| Crystal | Space group | System | Theory | Remark | Result |
|---|---|---|---|---|---|
| Co₈Ni | I4/mmm | - | DFT-r2SCAN | - | largest atomic moment 1.97 μB; magnetisation 1.87 T; size of the spin polarisation at Fermi level 62 %; lead of parallel spins over the best other order 202 meV per magnetic atom |
| K₂NpSnCl₈ | P2/m | - | r²SCAN+U | - | net magnetic moment 0.2 μB per atom |
| Ge3As2Te6 | R-3m | - | DFT-HSE06 | - | calculated band gap 0.4 eV |
| MgTa₂Ir₃Sb₃ | Cc | substitutional O impurity at the Sb site (O_Sb), site 4a at 0.27 0.42 0.75, in the growth that favours it most | r²SCAN with HSE06 band edges | further charges may be stable | formation energy with Fermi level in mid gap 6.00 eV |
| CoPt₂O₆ | P3̄1m | - | DFT-HSE06 | - | calculated band gap 0.0 eV |
| VIr₂Pt | Ama2 | - | DFT-r2SCAN | - | volume 14 Å³ per atom |
| CsYbCl₃ | Pm3̄m | - | r²SCAN with spin–orbit coupling | - | valence spin splitting 0.00 meV; valence spin splitting coefficient α 0.00 eV Å; conduction spin splitting 0.00 meV; conduction spin splitting coefficient α 0.00 eV Å |
| SbO(AsO₄) | P2₁2₁2₁ | vacant Sb site (Va_Sb), in the growth that favours it most | r²SCAN with HSE06 band edges | - | formation energy with Fermi level at valence band top (charge +3) 4.85 eV; formation energy with Fermi level at valence band top (charge +2) 5.51 eV; formation energy with Fermi level at valence band top (charge +1) 6.88 eV; formation energy with Fermi level at valence band top (charge -1) 11.51 eV; formation energy with Fermi level at valence band top (charge -2) 14.51 eV; formation energy with Fermi level at valence band top (charge -3) 17.67 eV |
| Mg₇MnO₈ | P4/mmm | +0.5% uniaxial strain along [110] | PBEsol+DMFT | - | largest lasting moment of a d shell in the paramagnet 4.817 μB; largest instantaneous moment of a d shell 4.835 μB |
| TaVMn | Imma | - | DFT-r2SCAN | - | states at Fermi level with spin-orbit coupling 0.52 per eV per atom; cohesive energy with spin-orbit coupling 5.30 eV/atom |
| ordered Cd₀.₅Hg₀.₅S | R3m | - | DFT-r2SCAN | - | volume 26 Å³ per atom |
| trigonal BeF₂(101̄0) on rhombohedral Ga₂O₃(101̄1) | - | - | r²SCAN+rVV10 with HSE06 band edges | - | valence offset (film less substrate) -2.59 eV; conduction offset (film less substrate) 3.84 eV |
| Lu₂PoS₂ | Immm | - | DFT-HSE06 | - | calculated least direct gap 2.40 eV; calculated band gap with spin-orbit coupling 1.62 eV; calculated least direct gap with spin-orbit coupling 2.17 eV |
| UHSBr | R3m | - | r²SCAN+rVV10 | - | quadrupole coupling size (S) 1.09 MHz; highest NQR line (S) 0.545 MHz; field gradient Vzz (Br) 1.08 ×10²¹ V/m²; field gradient's asymmetry (Br) 0.00; quadrupole coupling size (Br) 8.05 MHz; highest NQR line (Br) 4.02 MHz |
| Ga₄PAsSb₂ | Pmm2 | - | DFT-PBEsol | - | volume 25 Å³ per atom |
| Ba₂MgF₆ | I4/mmm | +2.25% shear strain between [001] and [100] | HSE06+BSE | - | binding energy of the lowest direct exciton 1.308 eV; refractive index at 589 nm with excitons 1.621 |